DFT results

HSE06 hybrid DFT gives GePb3 (I-42d, no. 122) a cell volume of 583.7 Å³ and a number of formula units Z of 4.
r2SCAN+rVV10 predicts that Y2Ni4GaGe3 (P-4m2, no. 115) has a unit cell volume of 155.9 Å³ and a number of formula units Z of 1.
rev-vdW-DF2 predicts that CdSnO2 (P4mm, no. 99) has a unit-cell volume of 69.65 Å³, a number of atoms in the cell of 4 and a volume per atom of 17.41 Å³.
r2SCAN meta-GGA gives Hg4Sn2S3Te3 (P3m1, no. 156) a unit cell volume of 306.6 Å³ and a number of formula units Z of 1.
DFT (PBEsol) predicts that Si6GeCSn4 (C2, no. 5) has a unit cell volume (Z = 2) of 539.4 Å³ and a volume per atom of 22.48 Å³.
r2SCAN meta-GGA gives YNiCuSi2 (I-4m2, no. 119) a conventional cell volume of 151.6 Å³, a number of atoms in the cell of 10 and a volume per atom of 15.16 Å³.
SOGGA gives VTaNbC3 (P4mm) a unit-cell volume (12 atoms) of 123.4 Å³ and a volume per atom of 10.28 Å³.
PET-MAD-S 1.6 (machine-learned potential) predicts that Cd5HgS3Te3 (P3m1, no. 156) has a unit cell volume of 361.9 Å³, a number of atoms in the cell of 12 and a volume per atom of 30.16 Å³.
r2SCAN meta-GGA predicts that FeCoNi4 (Pm, no. 6) has a unit-cell volume (Z = 1) of 64.65 Å³ and a volume per atom of 10.78 Å³.
r2SCAN meta-GGA predicts that Zr8Tc (C2/m, no. 12) has a volume of the conventional unit cell (36 atoms) of 799.2 Å³ and a volume per atom of 22.20 Å³.
DFT-LDA predicts that ordered AlSe0.5S0.5 (R3m, no. 160) has a unit cell volume (hexagonal axes, 12 atoms) of 269.0 Å³.
r2SCAN meta-GGA gives Ca5Ta4O15 (P321) a volume of the unit cell (24 atoms) of 300.0 Å³ and a volume per atom of 12.50 Å³.
HSE06 hybrid DFT gives cubic pyrochlore Ca2Nb2O7 a unit cell volume of 1129 Å³ and a number of formula units Z of 8.
WC predicts that BaAu2O2 (I4_1/amd, no. 141) has a cell volume V (20 atoms) of 373.0 Å³.
DFT (PBEsol) gives Ca4PbTe5 (I4/mmm, no. 139) a cell volume of 634.7 Å³ and a number of formula units Z of 2.
r2SCAN+rVV10 predicts that Cs3RbK2Cl6 (C2/m, no. 12) has a cell volume (24 atoms) of 872.4 Å³ and a volume per atom of 36.35 Å³.
r2SCAN meta-GGA gives CaHPO4 (Cc, no. 9) a unit cell volume of 303.2 Å³ and a number of formula units Z of 4.
r2SCAN meta-GGA predicts that Sn4C2PSe (Amm2) has a conventional cell volume (16 atoms) of 291.3 Å³.
DFT (PBEsol) predicts that MoFe3 (Cmcm, no. 63) has a unit cell volume of 190.2 Å³, a number of atoms in the cell of 16 and a volume per atom of 11.89 Å³.
r2SCAN meta-GGA predicts that Ni7Cu (Fm-3m, no. 225) has a unit cell volume of 339.2 Å³, a number of atoms in the cell of 32 and a volume per atom of 10.60 Å³.
r2SCAN meta-GGA gives Na3SbS3 (R3m, no. 160) a conventional cell volume (hexagonal axes) of 547.3 Å³ and a number of atoms in the cell of 21.
r2SCAN meta-GGA predicts that La2Pd3PtAl2 (P3m1, no. 156) has a unit cell volume of 166.5 Å³ and a number of formula units Z of 1.
MACE-MPA-0 (machine-learned potential) predicts that Ca3MgSO3 (Amm2, no. 38) has a unit cell volume of 243.3 Å³ and a number of formula units Z of 2.
r2SCAN meta-GGA predicts that NiPt12In3 (P4/mmm) has a unit cell volume of 251.8 Å³ and a number of atoms in the cell of 16.